When V4WMo4 (I4/mmm) is calculated with r²SCAN, the bulk modulus B is 246 GPa.